Calculated properties

1. monoclinic Cu2GeO5Pd (space group P2/m): DFT (r2SCAN) largest atomic magnetic moment 0.57 μB, FM stabilisation energy against the most favourable competing order -21 meV per magnetic atom